DFT results

| Formula | Space group | Theory | Remark | Result |
|---|---|---|---|---|
| CsRb₃Co₂O₄ | P-1 | PBE+U | - | cell volume V 489.0 Å³; number of atoms in the cell 20 |
| BaZrN₂ | P4/nmm | DFT-PBEsol | - | cell volume V (8 atoms) 142.5 Å³ |
| β-WB | - | DFT-PBEsol | - | cell volume V (Z = 4) 82.15 Å³; volume per atom 10.27 Å³ |
| MgTi₂B₆ | P6/mmm | DFT-HSE06 | - | cell volume V (9 atoms) 78.06 Å³ |
| MgHf₁₅Si₁₆ | Cm | DFT-r2SCAN | - | cell volume V (64 atoms) 1086 Å³ |
| Cs₂Sr₂SbAsO₆ | P3 | DFT-r2SCAN | - | cell volume V 262.1 Å³; number of formula units Z 1 |
| MoSSe | P6₃mc | PBE+D3(BJ) | - | cell volume V 110.6 Å³; number of formula units Z 2 |
| Ca2AlAsO6 | Fm-3m | DFT (LDA) | - | cell volume V (Z = 4) 397.9 Å³ |
| La2CuSi | Amm2 | DFT-r2SCAN | - | cell volume V (8 atoms) 203.8 Å³ |
| Na4Be4AsP3 | I4mm | DFT-PBEsol | - | cell volume V 382.2 Å³; number of formula units Z 2 |
| NiF3 | Pm-3m | DFT-PBEsol | - | cell volume V (Z = 1) 50.29 Å³ |
| AgInRuH₆ | P312 | DFT (LDA) | - | cell volume V (Z = 1) 85.60 Å³; volume per atom 9.511 Å³ |
| InN | F-43m | r²SCANh | - | cell volume V 123.5 Å³; number of formula units Z 4; volume per atom 15.44 Å³ |
| Sr₂BiTaO₆ | I4/m | DFT-PBEsol | - | cell volume V 294.9 Å³; number of formula units Z 2; volume per atom 14.74 Å³ |
| B1 BaSe | - | DFT-r2SCAN | - | cell volume V (Z = 4) 293.7 Å³; volume per atom 36.71 Å³ |
| VReO6 | P1 | r²SCAN+rVV10 | - | cell volume V 95.28 Å³; number of formula units Z 1 |
| GeSe2 | I-42d | DFT-HSE06 | - | cell volume V 344.0 Å³; number of formula units Z 4 |
| TaWMoP₃ | P3m1 | DFT-PBEsol | - | cell volume V 87.56 Å³; number of atoms in the cell 6; volume per atom 14.59 Å³ |
| Ta₂Ni | I4/mmm | DFT-r2SCAN | - | cell volume V 92.55 Å³; number of formula units Z 2 |
| MoPb₂ | P6₂22 | SevenNet-l3i5 (machine-learned potential) | doubtful: it relaxed to a cell whose proportions differ from the given one's by over 8% | cell volume V (Z = 3) 212.0 Å³; volume per atom 23.55 Å³ |
| W₃Mn | R-3m | MACE-MPA-0 (machine-learned potential) | - | cell volume V (hexagonal axes, 12 atoms) 182.6 Å³ |
| Y₅Ni₂Ge | I4/mcm | DFT-r2SCAN | - | cell volume V 744.0 Å³; number of atoms in the cell 32 |
| rock salt ZnSe | - | DFT-r2SCAN | - | cell volume V 150.3 Å³; number of atoms in the cell 8 |
| HfPdSn | P6₃mc | DFT-r2SCAN | - | cell volume V 119.8 Å³; number of formula units Z 2 |